Simulation summary

Calculations on Ba2Zn2Ga2Cr7Sn2O22 [P-3m1] with r2SCAN+U yield a magnitude of CQ(Zn) of 4.36 MHz, a maximum zinc nuclear quadrupole resonance (NQR) frequency of 1.31 MHz, an electric field gradient (EFG) Vzz at gallium nuclei of 7.80 ×10²¹ V/m², an EFG asymmetry (Ga) of 0.00, a magnitude of CQ(Ga) of 32.3 MHz and a maximum gallium nuclear quadrupole resonance (NQR) frequency of 16.1 MHz.
With DFT (r2SCAN), we obtain for CuCo₂La₄ [Cmcm, orthorhombic] a magnitude of CQ(Cu) of 7.37 MHz and a maximum copper nuclear quadrupole resonance (NQR) frequency of 3.90 MHz.
With DFT (r2SCAN), we obtain for Al₂PdSc₃ [P4/mmm, tetragonal] a magnitude of CQ(Al) of 0.369 MHz and a maximum aluminum nuclear quadrupole resonance (NQR) frequency of 0.111 MHz.
Calculations on AlMnVB₂ [Amm2, orthorhombic] with DFT (r2SCAN) yield a magnitude of CQ(Mn) of 3.36 MHz, a maximum manganese nuclear quadrupole resonance (NQR) frequency of 0.991 MHz, an electric field gradient (EFG) Vzz at aluminum nuclei of -0.98 ×10²¹ V/m², an EFG asymmetry (Al) of 0.05, a magnitude of CQ(Al) of 3.49 MHz and a maximum aluminum nuclear quadrupole resonance (NQR) frequency of 1.05 MHz.
With DFT (r2SCAN), we obtain for AlIn₂Pt₂PdZr₃ [Amm2, orthorhombic] a magnitude of CQ(In) of 97.0 MHz, a maximum indium nuclear quadrupole resonance (NQR) frequency of 14.8 MHz, an electric field gradient (EFG) Vzz at aluminum nuclei of 0.47 ×10²¹ V/m², an EFG asymmetry (Al) of 0.48, a magnitude of CQ(Al) of 1.66 MHz and a maximum aluminum nuclear quadrupole resonance (NQR) frequency of 0.477 MHz.
Calculations on C4H10Cu2I2N2 [C2/c] with r2SCAN+rVV10 yield a magnitude of CQ(Cu) of 27.3 MHz, a maximum copper nuclear quadrupole resonance (NQR) frequency of 13.7 MHz, an electric field gradient (EFG) Vzz at iodine nuclei of 28.2 ×10²¹ V/m², an EFG asymmetry (I) of 0.86, a magnitude of CQ(I) of 468 MHz and a maximum iodine nuclear quadrupole resonance (NQR) frequency of 127 MHz.
With DFT (r2SCAN), we obtain for Sn₂ZnMg₂ [Ibam, orthorhombic] a magnitude of CQ(Zn) of 2.84 MHz, a maximum zinc nuclear quadrupole resonance (NQR) frequency of 0.824 MHz, an electric field gradient (EFG) Vzz at tin nuclei of -5.43 ×10²¹ V/m² and an EFG asymmetry (Sn) of 0.09.
Calculations on ZnGeTeO₆ [P3̄1c, trigonal] with DFT (r2SCAN) yield a magnitude of CQ(Ge) of 11.0 MHz, a maximum germanium nuclear quadrupole resonance (NQR) frequency of 1.83 MHz, an electric field gradient (EFG) Vzz at tellurium nuclei of 4.64 ×10²¹ V/m², an EFG asymmetry (Te) of 0.00, an electric field gradient (EFG) Vzz at oxygen nuclei of -12.1 ×10²¹ V/m² and an EFG asymmetry (O) of 0.60.
With DFT (r2SCAN), we obtain for NbHfGe₂Sb₂ [P4mm, tetragonal] a magnitude of CQ(Nb) of 45.9 MHz, a maximum niobium nuclear quadrupole resonance (NQR) frequency of 7.65 MHz, an electric field gradient (EFG) Vzz at germanium nuclei of -14.9 ×10²¹ V/m², an EFG asymmetry (Ge) of 0.07, a magnitude of CQ(Ge) of 70.5 MHz and a maximum germanium nuclear quadrupole resonance (NQR) frequency of 11.8 MHz.
With DFT (r2SCAN), we obtain for NiCoSr [Imma, orthorhombic] a magnitude of CQ(Ni) of 10.8 MHz, a maximum nickel nuclear quadrupole resonance (NQR) frequency of 5.60 MHz, an electric field gradient (EFG) Vzz at cobalt nuclei of -6.25 ×10²¹ V/m², an EFG asymmetry (Co) of 0.60, a magnitude of CQ(Co) of 63.5 MHz and a maximum cobalt nuclear quadrupole resonance (NQR) frequency of 13.1 MHz.
With DFT (r2SCAN), we obtain for TlAcTa2O7 [P4/mmm] a magnitude of CQ(Ta) of 178 MHz and a maximum tantalum nuclear quadrupole resonance (NQR) frequency of 38.2 MHz.
With DFT (r2SCAN), we obtain for CuLaSi [Immm, orthorhombic] a magnitude of CQ(Cu) of 49.1 MHz, a maximum copper nuclear quadrupole resonance (NQR) frequency of 24.6 MHz, an electric field gradient (EFG) Vzz at silicon nuclei of 2.16 ×10²¹ V/m² and an EFG asymmetry (Si) of 0.00.
Calculations on Ni₃CoSc₂ [R3̄m, rhombohedral] with DFT (r2SCAN) yield a magnitude of CQ(Co) of 19.0 MHz, a maximum cobalt nuclear quadrupole resonance (NQR) frequency of 4.08 MHz, an electric field gradient (EFG) Vzz at nickel nuclei of -2.95 ×10²¹ V/m², an EFG asymmetry (Ni) of 0.77, a magnitude of CQ(Ni) of 11.6 MHz and a maximum nickel nuclear quadrupole resonance (NQR) frequency of 6.33 MHz.
With r2SCAN+rVV10, we obtain for CuAu-ordered InGaSb2 [P-4m2] a magnitude of CQ(Ga) of 3.23 MHz, a maximum gallium nuclear quadrupole resonance (NQR) frequency of 1.62 MHz, an electric field gradient (EFG) Vzz at antimony nuclei of -4.25 ×10²¹ V/m², an EFG asymmetry (Sb) of 0.73, a magnitude of CQ(Sb) of 55.7 MHz and a maximum antimony nuclear quadrupole resonance (NQR) frequency of 15.4 MHz.
Calculations on C₇H₉BrClNO₄ [P1̄, triclinic] with r2SCAN+rVV10 yield a magnitude of CQ(Br) of 550 MHz, a maximum bromine nuclear quadrupole resonance (NQR) frequency of 276 MHz, an electric field gradient (EFG) Vzz at chlorine nuclei of -0.76 ×10²¹ V/m², an EFG asymmetry (Cl) of 0.49, a magnitude of CQ(Cl) of 1.49 MHz and a maximum chlorine nuclear quadrupole resonance (NQR) frequency of 0.776 MHz.
Calculations on Al₂PdLa [Cmcm, orthorhombic] with DFT (r2SCAN) yield a magnitude of CQ(Pd) of 30.6 MHz and a maximum palladium nuclear quadrupole resonance (NQR) frequency of 9.13 MHz.
With DFT (r2SCAN), we obtain for GaRh₂Y₂ [Immm, orthorhombic] a magnitude of CQ(Ga) of 45.5 MHz and a maximum gallium nuclear quadrupole resonance (NQR) frequency of 24.1 MHz.
Calculations on LaZnGa2 [Cmcm] with DFT (r2SCAN) yield a magnitude of CQ(Zn) of 3.84 MHz, a maximum zinc nuclear quadrupole resonance (NQR) frequency of 1.14 MHz, an electric field gradient (EFG) Vzz at gallium nuclei of 1.47 ×10²¹ V/m², an EFG asymmetry (Ga) of 0.22, a magnitude of CQ(Ga) of 6.07 MHz and a maximum gallium nuclear quadrupole resonance (NQR) frequency of 3.06 MHz.
With DFT (r2SCAN), we obtain for Sn₃Ru₄Mg [I4/mmm, tetragonal] a magnitude of CQ(Ru) of 19.6 MHz and a maximum ruthenium nuclear quadrupole resonance (NQR) frequency of 5.50 MHz.
Calculations on ZnSrOTe [P2₁2₁2₁, orthorhombic] with DFT (r2SCAN) yield a magnitude of CQ(Zn) of 19.6 MHz, a maximum zinc nuclear quadrupole resonance (NQR) frequency of 5.73 MHz, an electric field gradient (EFG) Vzz at oxygen nuclei of 7.13 ×10²¹ V/m², an EFG asymmetry (O) of 0.46, a magnitude of CQ(O) of 4.42 MHz and a maximum oxygen nuclear quadrupole resonance (NQR) frequency of 1.28 MHz.
Calculations on InCu₂KF₈ [I422, tetragonal] with r2SCAN+U yield a magnitude of CQ(Cu) of 90.5 MHz, a maximum copper nuclear quadrupole resonance (NQR) frequency of 45.3 MHz, an electric field gradient (EFG) Vzz at indium nuclei of 2.41 ×10²¹ V/m², an EFG asymmetry (In) of 0.00, a magnitude of CQ(In) of 45.1 MHz and a maximum indium nuclear quadrupole resonance (NQR) frequency of 7.51 MHz.
With DFT (r2SCAN), we obtain for Cs₃InS₃O₁₂ [R3c, rhombohedral] a magnitude of CQ(In) of 5.66 MHz, a maximum indium nuclear quadrupole resonance (NQR) frequency of 0.943 MHz, an electric field gradient (EFG) Vzz at sulfur nuclei of 3.03 ×10²¹ V/m², an EFG asymmetry (S) of 0.97, a magnitude of CQ(S) of 5.08 MHz and a maximum sulfur nuclear quadrupole resonance (NQR) frequency of 2.91 MHz.
Calculations on BiIn₂Ti₅ [I4/mmm, tetragonal] with DFT (r2SCAN) yield a magnitude of CQ(Bi) of 16.3 MHz and a maximum bismuth nuclear quadrupole resonance (NQR) frequency of 2.70 MHz.
With DFT (r2SCAN), we obtain for Fe₂VNb [P4/mmm, tetragonal] a magnitude of CQ(V) of 0.078 MHz, a maximum vanadium nuclear quadrupole resonance (NQR) frequency of 0.017 MHz, an electric field gradient (EFG) Vzz at iron nuclei of -0.64 ×10²¹ V/m² and an EFG asymmetry (Fe) of 0.00.
Calculations on IrPtCoO₆ [P3̄1c, trigonal] with r2SCAN+U yield a magnitude of CQ(O) of 5.96 MHz and a maximum oxygen nuclear quadrupole resonance (NQR) frequency of 1.73 MHz.
With r2SCAN+U, we obtain for SrV₂O₁₀P₂ [Fdd2, orthorhombic] a magnitude of CQ(V) of 2.99 MHz, a maximum vanadium nuclear quadrupole resonance (NQR) frequency of 0.632 MHz, an electric field gradient (EFG) Vzz at phosphorus nuclei of 1.83 ×10²¹ V/m² and an EFG asymmetry (P) of 0.26.
With r2SCAN+rVV10, we obtain for PdCs₂I₂Br₄ [I4/mmm, tetragonal] a magnitude of CQ(I) of 1990 MHz, a maximum iodine nuclear quadrupole resonance (NQR) frequency of 597 MHz, an electric field gradient (EFG) Vzz at bromine nuclei of 41.1 ×10²¹ V/m², an EFG asymmetry (Br) of 0.02, a magnitude of CQ(Br) of 307 MHz and a maximum bromine nuclear quadrupole resonance (NQR) frequency of 154 MHz.
With r2SCAN+rVV10, we obtain for LiCs₂As [Cmcm, orthorhombic] a magnitude of CQ(Li) of 0.433 MHz, a maximum lithium nuclear quadrupole resonance (NQR) frequency of 0.217 MHz, an electric field gradient (EFG) Vzz at arsenic nuclei of -2.39 ×10²¹ V/m², an EFG asymmetry (As) of 0.35, a magnitude of CQ(As) of 17.9 MHz and a maximum arsenic nuclear quadrupole resonance (NQR) frequency of 9.15 MHz.
Calculations on CeLa₂Cs₂O₆ [C2/m, monoclinic] with DFT (r2SCAN) yield a magnitude of CQ(La) of 123 MHz, a maximum lanthanum nuclear quadrupole resonance (NQR) frequency of 26.3 MHz, an electric field gradient (EFG) Vzz at cerium nuclei of 25.4 ×10²¹ V/m² and an EFG asymmetry (Ce) of 0.06.
Calculations on AlAg₂GeS₄ [I4̄, tetragonal] with DFT (r2SCAN) yield a magnitude of CQ(Ge) of 4.19 MHz, a maximum germanium nuclear quadrupole resonance (NQR) frequency of 0.698 MHz, an electric field gradient (EFG) Vzz at sulfur nuclei of 7.67 ×10²¹ V/m², an EFG asymmetry (S) of 0.71, a magnitude of CQ(S) of 12.9 MHz and a maximum sulfur nuclear quadrupole resonance (NQR) frequency of 6.96 MHz.
Calculations on Pd₂TmGe [Pnma, orthorhombic] with DFT (r2SCAN) yield a magnitude of CQ(Ge) of 25.5 MHz and a maximum germanium nuclear quadrupole resonance (NQR) frequency of 4.15 MHz.
Calculations on LaNi3Pt2 [P6/mmm] with DFT (r2SCAN) yield a magnitude of CQ(Ni) of 6.60 MHz and a maximum nickel nuclear quadrupole resonance (NQR) frequency of 3.52 MHz.